* RbNaAg2H4 (I-4): r²SCAN unit cell volume 244.2 Å³, number of atoms in the cell 16
* ordered Ga0.6Al0.4P0.8Sb0.2 (No. 160): HSE unit cell volume (hexagonal axes) 660.0 Å³, number of atoms in the cell 30
* Ti2PtSiGe (No. 71): PET-OMat-S (machine-learned potential) unit cell volume 618.5 Å³, number of atoms in the cell 40
* Rb2VF4 (No. 139): PET-OMat-S (machine-learned potential) unit cell volume 255.6 Å³, number of formula units Z 2
* delta-NbN: GGA-PBEsol unit cell volume 83.90 Å³, number of atoms in the cell 8, volume per atom 10.49 Å³
* Ge2VO6 (No. 136): r2SCAN+U unit cell volume (Z = 2) 170.6 Å³
* In2NAs (No. 160): GGA-PBEsol unit cell volume (hexagonal axes) 254.9 Å³, number of atoms in the cell 12
* Ba3La4O9 (No. 146): r²SCAN unit cell volume (hexagonal axes, Z = 3) 949.8 Å³, volume per atom 19.79 Å³
* B2 VRu (Pm-3m): LDA unit cell volume 25.62 Å³, number of formula units Z 1
* Fe5CuSe6 (R-3): GGA-PBE unit cell volume (hexagonal axes, Z = 3) 579.2 Å³, volume per atom 16.09 Å³
* SnAuAgIn (No. 119): AM05 unit cell volume 162.3 Å³, number of formula units Z 2
* Pb2Si4C3Ge3 (No. 156): rev-vdW-DF2 unit cell volume 206.5 Å³, number of atoms in the cell 12, volume per atom 17.20 Å³